First-principles data

Calculations on SrZn4Ga3 in P4/mmm, tetragonal with DFT (r2SCAN) yield an ε′(633 nm) of -0.29 and an imaginary part of the dielectric function at 633 nm of 15.
Calculations on Ba2Ca2P2O in I4/mmm, tetragonal with r2SCAN+rVV10 yield an absolute value of the nuclear quadrupole coupling constant of calcium of 5.29 MHz, a highest NQR transition frequency for Ca of 1.13 MHz, an EFG Vzz (P) of -0.128 ×10²¹ V/m², an asymmetry parameter of the electric field gradient at P of 0.00, an EFG Vzz (O) of 1.57 ×10²¹ V/m² and an asymmetry parameter of the electric field gradient at O of 0.00.
Calculations on (NH4)2Pd(C2O4)2·2H2O in P21/c, monoclinic with r2SCAN+rVV10 yield an average atomic basin volume of nitrogen from Bader analysis of 15.2 Å3, an average atomic basin volume of hydrogen from Bader analysis of 2.4 Å3, an average atomic basin volume of palladium from Bader analysis of 19.2 Å3, an average atomic basin volume of carbon from Bader analysis of 4.7 Å3 and an average atomic basin volume of oxygen from Bader analysis of 16.2 Å3.
Calculations on CsNi2F6 in Fd-3m, cubic with r2SCAN+U yield a Ni 3d partial density of states at the Fermi level per eV per Ni atom of 0.31 and a F 2p partial density of states at the Fermi level per eV per F atom of 0.13.
With DFT (r2SCAN), we obtain for SrNi5B2 in Immm a bare conduction-electron plasma energy Ep of 3.79 eV, an unscreened plasma energy (minimum over polarisation directions) of 2.87 eV, a lowest plasmon frequency of 13.38 eV, a plasmonic figure of merit −ε′/ε″ at 633 nm of 0.27, a total solar absorptance of an opaque surface of 40 % and a visible light transmittance of a 10 nm film of 23 %.
With DFT (r2SCAN), we obtain for V3Ni12Al in P4/mmm, tetragonal an EFG Vzz (Al) of 0.08 ×10²¹ V/m², an asymmetry parameter of the electric field gradient at Al of 0.00, an absolute value of the nuclear quadrupole coupling constant of aluminum of 0.279 MHz and a highest NQR transition frequency for Al of 0.084 MHz.
With r2SCAN+rVV10, we obtain for TlSbSe2 in Fd-3m, cubic a density of 7.21 g/cc, a formation energy with respect to competing phases of 21 meV atom⁻¹, a cohesive energy per atom of 3.01 eV per atom and a DOS(EF) of 0.02 per eV per atom.
Calculations on Cs2LiNp3S8 in P1, triclinic with r2SCAN+rVV10 shifted to the HSE06 gap yield a calculated absorption onset relative to the band gap of 0.14 eV, a direct optical absorption onset E_onset at 10 μm⁻¹ of 1.83 eV, an optical absorption coefficient for vertical transitions at a wavelength of 589 nm of 9.2 per μm and an ideal solar cell efficiency for a 0.5 μm thick absorber with direct absorption only of 28.0 %.
With DFT (r2SCAN), we obtain for TaB2 in I41/amd a ΔSC of 1.5 meV, a relative spread of the superconducting gap of 25 %, a λL of 29 nm, a superconducting coherence length of 77 nm, an electronic specific heat coefficient γ including electron-phonon enhancement of 3.7 mJ/(K² mol of formula units) and a N(EF) for both spins of 0.29 per eV per atom.
With r2SCAN+rVV10, we obtain for C26H42N4 in P-1 a hole effective mass at 8° from the normal to the bc plane of 10 m0 and a mh* (4° from b) of 14 m0.
With r2SCAN+rVV10 with HSE06 band edges, we obtain for trigonal magnesium chloride (0001) deposited on triclinic Nb2Se9(010) a VBO (film relative to the substrate) of -3.18 eV and a CBO (film relative to the substrate) of 2.33 eV.
Calculations on Cs3Ag2AcF9 in P-3m1, trigonal with DFT (r2SCAN) yield an EFG Vzz (Ag) of -0.59 ×10²¹ V/m², an asymmetry parameter of the electric field gradient at Ag of 0.00, an EFG Vzz (Ac) of -22.4 ×10²¹ V/m² and an asymmetry parameter of the electric field gradient at Ac of 0.00.